* Mg2ZnCd3Se3Te3 in Cm: rMS-RPBEl average electron effective mass 0.13 m₀
* Sc3ZrTi in Amm2, #38: r2SCAN net spin moment 0.03 Bohr magnetons per atom